We ran r2SCAN on trigonal SrPtIrO6 in P312 (300 K) and found that its wavenumber below which modes carry 50% of the heat in a polycrystal with 100 nm grains is 74 1/cm and its wavenumber below which modes carry 90% of the heat in a polycrystal with 100 nm grains is 193 1/cm.
When In at the Cd position in tetragonal CdZnGe2P4 in I-4 is calculated with r2SCAN with HSE06 band edges, the trap level Et − Ev (+/0) is 1.82 eV and the trap depth Ec − Et (+/0) is 0.02 eV.
When cubic ZrVF6 in Fm-3m is calculated with HSE06, the calculated smallest valence-to-conduction band separation at the same k-point is 3.29 eV.
We ran r2SCAN+U and HSE06 on monoclinic SrMoF7 in P21 (remark: signs depend on the cell's orientation) and found that its piezoelectric constant e14 is -0.14 C/m², its piezoelectric constant e16 is 0.01 C/m², its piezoelectric constant e21 is 0.09 C/m², its piezoelectric constant e22 is -0.05 C/m², its piezoelectric constant e23 is -0.09 C/m² and its piezoelectric constant e25 is -0.06 C/m².
When rhombohedral YAuAl4Ge2 in R-3m is calculated with r2SCAN, the lightness (L*) is 76, the CIE 1976 a* coordinate is -4, the CIELAB yellow-blue coordinate b* is -1 and the C*ab is 4.
We ran phonons alone in r2SCAN, at 300 K on trigonal Li2Ni6RhH9 in P-31m and found that its electron mean free path λ at 300 K (r2SCAN) is 8.8 nm.
When F at the Te position in tetradymite-type Bi2TeSe2 (at the allowed chemical potentials that minimize its formation energy) is calculated with r2SCAN+rVV10 with HSE06 band edges, the formation energy at the VBM for charge state +1 is 0.07 eV, the formation energy at the VBM for charge state 0 is 1.07 eV and the formation energy at the VBM for charge state -1 is 1.72 eV.
We ran DD-RSH-CAM on Li at the Zn position in orthorhombic ZnInAlO4 in Cmcm (remark: further charges may be stable) and found that its trap level Et − Ev (0/-) is 2.20 eV and its trap depth Ec − Et (0/-) is 2.69 eV.
When monoclinic Pu2C2Br in C2/c is calculated with r2SCAN, the electron occupation of the 6d subshell per plutonium atom is 1.9, the plutonium 6d band centre (filled states only, Fermi level at zero) is -3.82 eV, the electron occupation of the 5f subshell per plutonium atom is 5.3, the plutonium 5f band centre (filled states only, Fermi level at zero) is -1.12 eV, the electron occupation of the 2p subshell per carbon atom is 2.9 and the carbon 2p band centre (filled states only, Fermi level at zero) is -4.17 eV.
We ran r2SCAN on tetragonal MgRh4Zn2In in P4/mmm and found that its electron occupation of the 5p subshell per indium atom is 2.3 and its indium 5p band centre (filled states only, Fermi level at zero) is -3.61 eV.
We ran r2SCAN+U on Sr3Cr2O8 in C2 and found that its pressure coefficient of the band gap dE_g/dP is -4.8 meV/GPa, its calculated ∂Eg/∂(ln V) is 0.42 eV, its calculated slope of the minimum direct gap vs. ln(V/V0) is 0.21 eV, its volume scaling exponent of the magnetic moment is 0.16 and its bulk modulus −V(∂P/∂V) is 87.9 GPa.
We ran HSE06 on a defect pair of B at the C position and Ga at the Si position in 4H-carborundum and found that its pairing energy (positive = bound) for EF at the VBM is 1.14 eV, its pairing energy (positive = bound) for EF at midgap is -0.54 eV, its pairing energy (positive = bound) for EF at the CBM is -0.84 eV and its pairing energy (positive = bound) for neutral defects is 1.23 eV.